Ta3Se2S4 in P3m1, #156
functional: HSE06
magnitude of the largest Ta magnetic moment within atomic spheres: 0.44 μ_B